Computed values

Calculations on Pt<sub>8</sub>Si<sub>2</sub>P [C2/m] with DFT-r2SCAN yield a total spin moment of 0.00 μB/formula unit.